Calculated properties

1. Y₅GeS₄ [No. 87]: phonons alone in PBEsol, at 300 K 300 K mean free path of conduction electrons 7.6 nm
2. CsBiSeS [R3m]: r2SCAN+rVV10 ΔHf -0.91 eV atom⁻¹
3. TlHgCuTe₃ [No. 8]: r2SCAN ΔHf -0.18 eV atom⁻¹
4. CuK₂F₂Br₂ [No. 12]: PBEsol+DMFT long-time d-shell moment in the paramagnet (maximum over sites) 0.916 μ_B, largest instantaneous d-electron local moment 0.961 μ_B
5. Sr2FeF7 [P21/c]: r2SCAN+U shifted to the HSE06 gap photon energy at which the direct absorption coefficient reaches 1 μm⁻¹ 5.47 eV, calculated energy difference ΔE (absorption onset minus band gap) 0.03 eV, photon energy at which the direct absorption coefficient reaches 10 μm⁻¹ 6.15 eV, optical absorption coefficient for vertical transitions at a wavelength of 589 nm 0.00 per μm, photovoltaic efficiency limit of a 0.5 μm film from direct optical transitions 0.0 %
6. ZnAsF5 [C2/c], interstitial Zn, in the growth that favours it most: r2SCAN with HSE06 band edges (remark: further charges may be stable; From another starting structure this defect rearranged the whole cell, so a lower form exists, its energies are upper limits, and its levels may be wrong) formation energy at the VBM for charge state +2 -4.60 eV, formation energy at the VBM for charge state +1 -0.85 eV, formation energy at the VBM for charge state 0 2.56 eV
7. BAlAs₂ [No. 25]: HSE06 calculated smallest direct gap 0.792 eV
8. Ga₃Pt₄La₂ [No. 64]: r2SCAN density of states at the Fermi level 0.50 per eV per atom
9. RuY₆I₁₀ [No. 2], (001) slab, I-terminated, with I and I beneath, from the bulk band edges: r2SCAN+rVV10 conduction band minimum below the vacuum level 3.84 eV
10. C₅H₅BBrNO₂ [No. 14]: r2SCAN+rVV10 energy above the convex hull 316 meV per atom, crystal binding energy relative to isolated atoms 5.03 eV atom⁻¹, mass density 2.03 g/cm^3
11. calcium magnesium metasilicate [No. 15]: r2SCAN shear modulus G 49.6 GPa, modulus of elasticity 123 GPa, ν 0.24, mass density 2.89 g/cm^3, B 75.2 GPa, universal anisotropy index (5G_V/GR + KV/KR − 6) 0.95; vs lab value: shear modulus 67 GPa (clinopyroxene, 298 K), Young's modulus 160.3 GPa (diopside), Poisson's ratio 0.26 (diopside, isotropic mean value for mineral), density 3.29 g/cm³ (diopside, specific gravity), bulk modulus 113 GPa (diopside)
12. sodium tetrafluoroaluminate [No. 63], electrons: r2SCAN+SOC max. power factor/τ (T = 300 K) 3.2 ×10¹⁰ W/(m K² s), max. power factor/τ (T = 600 K) 9.0 ×10¹⁰ W/(m K² s), max. power factor/τ (T = 900 K) 16 ×10¹⁰ W/(m K² s)
13. Pd₅Co [No. 65], (100) slab, 5.7 Å thick film: MEAM (force field) γ_surf 1.85 J m-2
14. Pd₉Sc₂Ca [No. 166]: r2SCAN reflectivity for light of wavelength 450 nm 53 %, reflectivity for light of wavelength 550 nm 55 %, reflectivity for light of wavelength 633 nm 60 %, reflectivity for light of wavelength 650 nm 61 %
15. PtHfSr [No. 129]: HSE06 softest optical mode frequency at q = 0 (negative if unstable) 64.29 1/cm
16. Zn₂TiSi [No. 123], +2% (001) biaxial strain, out-of-plane dimension fixed: HSE06 softest optical mode frequency at q = 0 (negative if unstable) 147.6 1/cm